Calculated properties

PET-MAD-S 1.6 (machine-learned potential) gives trigonal NaLiZrF₆ (No. 149) a formation energy of -3.7 eV/atom.

PET-MAD-S 1.6 (machine-learned potential) predicts that monoclinic Ta₂Nb₇ (No. 12) has a formation energy of 0.0 eV/atom.

rVV10 gives monoclinic TiSn₃S₂Se₆ (No. 8) a formation energy of -0.5 eV/atom.

r2SCAN gives orthorhombic La₂MgIn₃ (No. 69) a formation energy of -0.6 eV/atom.

r2SCAN+U gives trigonal CaCoNpO₆ (No. 163) a formation energy of -2.5 eV/atom.

r2SCAN+U predicts that rhombohedral Fr₂TlMo₃F₁₂ (No. 166) has a formation energy of -2.8 eV/atom.

PET-OMat-S (machine-learned potential) predicts that hexagonal SnSi₂ (No. 191) (remark: doubtful: it relaxed to a cell whose proportions differ from the given one's by over 8%) has a formation energy of 0.4 eV/atom.

r2SCAN gives orthorhombic CaMnB₄ (No. 55) a formation energy of -0.4 eV/atom.